Calculated properties

## double perovskite La2MgSnO6
r2SCAN meta-GGA results
incompressibility: 148 GPa